{"formula": "ZrKS2F", "sg": "P2_1/m", "xc": "r²SCAN+rVV10", "magnetic moment per formula unit [μB]": 0.00}